{"formula": "BiCd4O(BO3)3", "sg": "Cm", "xc": "r2SCAN meta-GGA", "cell volume [Å³]": 439.9, "number of atoms in the cell": 36}
{"formula": "W3Ta3Al2", "sg": "Pmm2", "xc": "r²SCAN+SOC", "unit cell volume (Z = 1) [Å³]": 130.3}
{"formula": "cubic Al1 Fe1 Ni2", "sg": "Fm3̄m", "xc": "DFT (PBEsol)", "cell volume [Å³]": 181.9, "number of formula units Z": 4}
{"formula": "hexagonal Cu1 Pd2 Sn1", "sg": "P6̄m2", "xc": "PET-MAD-S 1.6 (machine-learned potential)", "volume of the unit cell [Å³]": 71.87, "number of formula units Z": 1}
{"formula": "trigonal In1 N6 Sc2 Y3", "sg": "P3̄m1", "xc": "PET-OMAD-S+D3(BJ) (machine-learned potential)", "cell volume V [Å³]": 151.4, "number of formula units Z": 1}
{"formula": "tetragonal In1 Zn1 Zr2", "sg": "P4/mmm", "xc": "PET-MAD-S 1.6 (machine-learned potential)", "cell volume (4 atoms) [Å³]": 80.44}
{"formula": "GaAlAsSb", "sg": "P3m1", "xc": "DFT-LDA", "unit cell volume [Å³]": 99.97, "number of formula units Z": 1, "volume per atom [Å³]": 24.99}
{"formula": "monoclinic C6 Ge1 Si3", "sg": "Cm", "xc": "r2SCAN meta-GGA", "conventional cell volume (20 atoms) [Å³]": 197.5}
{"formula": "ThCr2Si2-type BaRh₂As₂", "sg": "I4/mmm", "xc": "DFT (PBEsol)", "unit-cell volume [Å³]": 206.7, "number of atoms in the cell": 10, "volume per atom [Å³]": 20.67}
{"formula": "C11H12N6O3", "sg": "Cc", "xc": "r²SCAN+rVV10", "volume of the conventional unit cell [Å³]": 1164, "number of atoms in the cell": 128}
{"formula": "monoclinic Cd1 Mg3 Se6 Zn2", "sg": "Cm", "xc": "PET-MAD-S 1.6 (machine-learned potential)", "unit cell volume [Å³]": 612.2, "number of atoms in the cell": 24, "volume per atom [Å³]": 25.51}
{"formula": "tetragonal Au1 In1 Pd6", "sg": "P4/mmm", "xc": "DFT (PBEsol)", "unit cell volume [Å³]": 122.9, "number of formula units Z": 1}
{"formula": "rhombohedral Ni3 S2 Y2", "sg": "R3̄m", "xc": "DFT-LDA", "volume of the unit cell (hexagonal axes) [Å³]": 331.8, "number of atoms in the cell": 21}
{"formula": "Ag2CuAl2", "sg": "Imm2", "xc": "EAM (force field)", "remark": "doubtful: it relaxed to a cell whose proportions differ from the given one's by over 8%", "unit-cell volume (10 atoms) [Å³]": 159.1}
{"formula": "monoclinic F4 Yb1 Zn1", "sg": "P2₁/c", "xc": "r2SCAN meta-GGA", "conventional cell volume (Z = 4) [Å³]": 301.7}
{"formula": "orthorhombic Cu2 Ir1 Ni3", "sg": "Fddd", "xc": "r2SCAN meta-GGA", "unit cell volume [Å³]": 553.9, "number of atoms in the cell": 48}
{"formula": "simple cubic silicon", "xc": "PBE+D3(BJ)", "unit cell volume [Å³]": 15.49, "number of atoms in the cell": 1, "volume per atom [Å³]": 15.49}
{"formula": "orthorhombic As1 Bi2 In6 Ti15", "sg": "Fmmm", "xc": "PET-OMAD-S (machine-learned potential)", "cell volume V [Å³]": 1709, "number of formula units Z": 4, "volume per atom [Å³]": 17.80}
{"formula": "CsPbCl3", "sg": "Pnma", "xc": "r²SCAN+rVV10", "unit-cell volume (Z = 4) [Å³]": 649.8}
{"formula": "hexagonal Au2 Ba1 Pd3", "sg": "P6/mmm", "xc": "r2SCAN meta-GGA", "unit cell volume [Å³]": 123.1, "number of formula units Z": 1}
{"formula": "trigonal Cl6 Ge1 Sc1 Tl1", "sg": "P312", "xc": "r2SCAN meta-GGA", "unit cell volume (9 atoms) [Å³]": 272.1}
{"formula": "cubic Ir1 Pt4 Rh3 Sc4 Zn4", "sg": "P4̄3m", "xc": "r2SCAN meta-GGA", "unit cell volume [Å³]": 244.5, "number of atoms in the cell": 16, "volume per atom [Å³]": 15.28}
{"formula": "orthorhombic Hf3 O8 Sn1", "sg": "Pmmm", "xc": "r2SCAN meta-GGA", "conventional cell volume [Å³]": 299.0, "number of atoms in the cell": 24}
{"formula": "InGa4AlP6", "sg": "R3", "xc": "GFN1-xTB (tight binding)", "conventional cell volume (hexagonal axes, Z = 3) [Å³]": 817.2}